Computed values

Co$_{21}$Re$_2$B$_6$ (Fm-3m) | r2SCAN meta-GGA | unscreened plasma energy of free electrons 2.04 eV | lowest plasmon 22.93 eV | plasmonic quality −ε1/ε2 at 633 nm 0.05 | sunlight absorbed by an opaque piece 38 % | daylight through a 10 nm film 16 % | mean interband ε2 from 800 to 2500 nm 58
MoNb$_2$S$_6$ (C2/m) | r2SCAN+rVV10 | unscreened plasma energy of free electrons 1.56 eV | least unscreened plasma energy over polarisations 0.92 eV | lowest plasmon 21.64 eV | sunlight absorbed by an opaque piece 62 % | daylight through a 10 nm film 32 % | width of hyperbolic range 0.11 eV
Sn$_2$ZnY (P4/nmm) | r2SCAN meta-GGA | unscreened plasma energy of free electrons 5.24 eV | least unscreened plasma energy over polarisations 3.93 eV | lowest plasmon 13.99 eV | sunlight absorbed by an opaque piece 39 % | daylight through a 10 nm film 17 % | width of hyperbolic range 0.00 eV
Y3Se4 (C2/m) | r2SCAN+rVV10 | unscreened plasma energy of free electrons 2.12 eV | least unscreened plasma energy over polarisations 0.81 eV | lowest plasmon 16.42 eV | interband onset 0.34 eV | sunlight absorbed by an opaque piece 76 % | daylight through a 10 nm film 87 %
Ga$_3$Au$_4$PdSr$_2$ (P-4m2) | r2SCAN meta-GGA | unscreened plasma energy of free electrons 5.11 eV | least unscreened plasma energy over polarisations 4.10 eV | lowest plasmon 11.33 eV | plasmonic quality −ε1/ε2 at 633 nm 0.69 | sunlight absorbed by an opaque piece 31 % | daylight through a 10 nm film 31 %
La$_6$P$_5$Te (C2/m) | r2SCAN+rVV10 | unscreened plasma energy of free electrons 2.78 eV | lowest plasmon 0.88 eV | width of clear window above plasmon 0.50 eV | sunlight absorbed by an opaque piece 67 % | daylight through a 10 nm film 48 % | width of hyperbolic range 0.00 eV
Zn$_3$PtMg$_4$ (P4/mmm) | r2SCAN meta-GGA | unscreened plasma energy of free electrons 7.37 eV | least unscreened plasma energy over polarisations 6.82 eV | lowest plasmon 12.56 eV | plasmonic quality −ε1/ε2 at 633 nm 1.8 | sunlight absorbed by an opaque piece 15 % | daylight through a 10 nm film 22 %
ZnIr$_2$Ni (C2/m) | r2SCAN meta-GGA | unscreened plasma energy of free electrons 5.53 eV | least unscreened plasma energy over polarisations 3.66 eV | lowest plasmon 16.06 eV | plasmonic quality −ε1/ε2 at 633 nm 0.50 | sunlight absorbed by an opaque piece 31 % | daylight through a 10 nm film 19 %
LaMg8Sb6 (R-3) | r2SCAN+rVV10 | unscreened plasma energy of free electrons 2.40 eV | least unscreened plasma energy over polarisations 0.69 eV | lowest plasmon 13.36 eV | sunlight absorbed by an opaque piece 64 % | daylight through a 10 nm film 40 % | width of hyperbolic range 0.38 eV
CuPd$_9$Ti$_2$ (P4/mmm) | r2SCAN meta-GGA | unscreened plasma energy of free electrons 3.78 eV | least unscreened plasma energy over polarisations 2.56 eV | lowest plasmon 8.70 eV | plasmonic quality −ε1/ε2 at 633 nm 0.13 | sunlight absorbed by an opaque piece 36 % | daylight through a 10 nm film 12 %
In$_2$PdRh (P4/mmm) | r2SCAN meta-GGA | unscreened plasma energy of free electrons 5.99 eV | least unscreened plasma energy over polarisations 5.41 eV | lowest plasmon 11.82 eV | plasmonic quality −ε1/ε2 at 633 nm 0.22 | sunlight absorbed by an opaque piece 40 % | daylight through a 10 nm film 43 %
Zn$_2$Zr$_2$Mg (P4/mbm) | r2SCAN meta-GGA | unscreened plasma energy of free electrons 2.56 eV | least unscreened plasma energy over polarisations 2.49 eV | lowest plasmon 14.58 eV | plasmonic quality −ε1/ε2 at 633 nm 0.24 | sunlight absorbed by an opaque piece 43 % | daylight through a 10 nm film 26 %
In$_5$CoSc (P4/mmm) | r2SCAN meta-GGA | unscreened plasma energy of free electrons 4.29 eV | least unscreened plasma energy over polarisations 3.44 eV | lowest plasmon 12.43 eV | sunlight absorbed by an opaque piece 40 % | daylight through a 10 nm film 13 % | width of hyperbolic range 0.00 eV
AlRu$_6$Si$_5$ (Immm) | r2SCAN meta-GGA | unscreened plasma energy of free electrons 5.98 eV | least unscreened plasma energy over polarisations 5.91 eV | lowest plasmon 23.94 eV | sunlight absorbed by an opaque piece 49 % | daylight through a 10 nm film 37 % | width of hyperbolic range 0.00 eV
Mg2Ni (Fddd) | r2SCAN meta-GGA | unscreened plasma energy of free electrons 4.64 eV | least unscreened plasma energy over polarisations 3.90 eV | lowest plasmon 11.69 eV | plasmonic quality −ε1/ε2 at 633 nm 0.14 | sunlight absorbed by an opaque piece 33 % | daylight through a 10 nm film 22 %
La$_3$Ge$_3$Cl$_2$ (C2/m) | r2SCAN+rVV10 | unscreened plasma energy of free electrons 1.86 eV | least unscreened plasma energy over polarisations 0.64 eV | lowest plasmon 11.75 eV | sunlight absorbed by an opaque piece 62 % | daylight through a 10 nm film 37 % | width of hyperbolic range 0.00 eV